Simulation summary

With DFT-LDA, we obtain for orthorhombic Sr$_2$NiP (Amm2, #38) a cell volume (Z = 2) of 188.5 Å³.
With r2SCAN meta-GGA, we obtain for trigonal NbSiC$_2$ (P3m1, #156) a volume of the unit cell (Z = 5) of 246.0 Å³.